| Compound | Space group | Method | Result |
|---|---|---|---|
| LiPdH₃ | Pm3̄m | r²SCAN | volumetric mass density 4.58 g/cm3; energy relative to competing phases 11 meV/atom; cohesive energy per atom 2.84 eV per atom; total density of states (TDOS) at E_F 0.11 per eV per atom |
| Li2GeAs2 | Fdd2 | r2SCAN+rVV10 | volumetric mass density 3.89 g/cm3; energy relative to competing phases 3 meV/atom; cohesive energy per atom 3.16 eV per atom |